Simulation summary

When NbPd₅Al [P4/mmm] is calculated with DFT-r2SCAN, the ε1 at 633 nm is 19 and the imaginary part of the dielectric constant at a wavelength of 633 nm is 37.
When Sc4ZrRu [P4/mmm] is calculated with DFT-r2SCAN, the ε1 at 633 nm is -2.0 and the imaginary part of the dielectric constant at a wavelength of 633 nm is 13.
When La₂NiSb₂ [P6₃/mmc] is calculated with r2SCAN+rVV10, the ε1 at 633 nm is 4.4 and the imaginary part of the dielectric constant at a wavelength of 633 nm is 16.
When LaPdGeSi₂ [I4mm] is calculated with DFT-r2SCAN, the ε1 at 633 nm is 2.2 and the imaginary part of the dielectric constant at a wavelength of 633 nm is 26.
We ran DFT-r2SCAN on LaAu₆In₂ [Immm] and found that its ε1 at 633 nm is -9.6 and its imaginary part of the dielectric constant at a wavelength of 633 nm is 19.
When LaCu₂Al₉ [I4₁/amd] is calculated with DFT-r2SCAN, the ε1 at 633 nm is -26 and the imaginary part of the dielectric constant at a wavelength of 633 nm is 26.
When Cu₇As [Fm3̄m] is calculated with DFT-r2SCAN, the ε1 at 633 nm is -16 and the imaginary part of the dielectric constant at a wavelength of 633 nm is 12.
When VP [Pnma] is calculated with DFT-r2SCAN, the ε1 at 633 nm is 0.38 and the imaginary part of the dielectric constant at a wavelength of 633 nm is 19.
When AgAuIn2Se4 [I-42m] is calculated with r2SCAN+rVV10, the ε1 at 633 nm is 7.8 and the imaginary part of the dielectric constant at a wavelength of 633 nm is 5.0.
We ran DFT-r2SCAN on TiCo₂Ga₅ [I4/mmm] and found that its ε1 at 633 nm is 9.5 and its imaginary part of the dielectric constant at a wavelength of 633 nm is 28.
We ran DFT-r2SCAN on Y2Rh5ZnGe2 [P4/mbm] and found that its ε1 at 633 nm is -2.6 and its imaginary part of the dielectric constant at a wavelength of 633 nm is 22.
When ScCoCuIn [F4̄3m] is calculated with DFT-r2SCAN, the ε1 at 633 nm is -0.41 and the imaginary part of the dielectric constant at a wavelength of 633 nm is 14.
When ZrAgInSn [Pmmm] is calculated with DFT-r2SCAN, the ε1 at 633 nm is 3.9 and the imaginary part of the dielectric constant at a wavelength of 633 nm is 26.
We ran DFT-r2SCAN on Co₂GeS₄ [Fd3̄m] and found that its ε1 at 633 nm is 5.0 and its imaginary part of the dielectric constant at a wavelength of 633 nm is 12.
When SrCu₂Ga₃ [P6/mmm] is calculated with DFT-r2SCAN, the ε1 at 633 nm is -12 and the imaginary part of the dielectric constant at a wavelength of 633 nm is 15.
When Hf₃NiZn₂Al₃ [P6̄2m] is calculated with DFT-r2SCAN, the ε1 at 633 nm is 3.8 and the imaginary part of the dielectric constant at a wavelength of 633 nm is 27.
We ran DFT-r2SCAN on CaGe2 [P-3m1] and found that its ε1 at 633 nm is 21 and its imaginary part of the dielectric constant at a wavelength of 633 nm is 12.
When Ca₂Au₇Zn₂ [C2/m] is calculated with DFT-r2SCAN, the ε1 at 633 nm is -14 and the imaginary part of the dielectric constant at a wavelength of 633 nm is 11.
We ran DFT-r2SCAN on Y₂Pd₃AuGa₄ [P4̄m2] and found that its ε1 at 633 nm is -11 and its imaginary part of the dielectric constant at a wavelength of 633 nm is 10.
When HfRuPt₂ [P4/mmm] is calculated with DFT-r2SCAN, the ε1 at 633 nm is 7.3 and the imaginary part of the dielectric constant at a wavelength of 633 nm is 19.
We ran DFT-r2SCAN on MgZnGa [Amm2] and found that its ε1 at 633 nm is -11 and its imaginary part of the dielectric constant at a wavelength of 633 nm is 25.
We ran DFT-r2SCAN on Mg₅Pd₄Au [P4/mmm] and found that its ε1 at 633 nm is -11 and its imaginary part of the dielectric constant at a wavelength of 633 nm is 7.1.
When BaPt2Si2 [Fddd] is calculated with DFT-r2SCAN, the ε1 at 633 nm is -5.2 and the imaginary part of the dielectric constant at a wavelength of 633 nm is 12.
We ran DFT-r2SCAN on Sr₂AgZn₃ [Fmmm] and found that its ε1 at 633 nm is -13 and its imaginary part of the dielectric constant at a wavelength of 633 nm is 8.1.
When Ca₂InSn [P2₁/m] is calculated with DFT-r2SCAN, the ε1 at 633 nm is 5.8 and the imaginary part of the dielectric constant at a wavelength of 633 nm is 21.
We ran DFT-r2SCAN on SrPt₅Sb₂ [Immm] and found that its ε1 at 633 nm is -4.3 and its imaginary part of the dielectric constant at a wavelength of 633 nm is 17.
We ran DFT-r2SCAN on SrAg2ZnSn [Imm2] and found that its ε1 at 633 nm is -9.7 and its imaginary part of the dielectric constant at a wavelength of 633 nm is 24.
We ran DFT-r2SCAN on ZrMo [P4/nmm] and found that its ε1 at 633 nm is 0.71 and its imaginary part of the dielectric constant at a wavelength of 633 nm is 30.
When Zr₉Pt₁₁ [I4/m] is calculated with DFT-r2SCAN, the ε1 at 633 nm is 0.55 and the imaginary part of the dielectric constant at a wavelength of 633 nm is 17.
When Y₅Zn₂Sn [I4/mcm] is calculated with DFT-r2SCAN, the ε1 at 633 nm is -4.1 and the imaginary part of the dielectric constant at a wavelength of 633 nm is 11.
When Pd₈Sn₂P [C2/m] is calculated with DFT-r2SCAN, the ε1 at 633 nm is -4.6 and the imaginary part of the dielectric constant at a wavelength of 633 nm is 18.
When Sc₄GeSbTe₂ [P2/m] is calculated with DFT-r2SCAN, the ε1 at 633 nm is 6.6 and the imaginary part of the dielectric constant at a wavelength of 633 nm is 14.